CrO in P4$_2$/mmc; r2SCAN+U; stabilization energy of the best altermagnetic state over the best non-altermagnetic state -225.9 meV per magnetic atom